Simulation summary

compound	symmetry	theory	result
Ta$_{2}$Ni(110) (I4/mcm)/CaSb$_{2}$O$_{6}$(11-20) (P-31m) interface	-	r²SCAN+rVV10	shortest distance across the interface 2.00 Å; interfacial dipole -1.02 eV
Y$_{5}$ScSe$_{6}$	C2/m	r²SCAN	visible light transmittance of a 10 nm film 76 %; width of the photon-energy range with hyperbolic dispersion 0.00 eV; mean imaginary dielectric constant ε₂ due to interband transitions at wavelengths of 800 to 2500 nm 3.7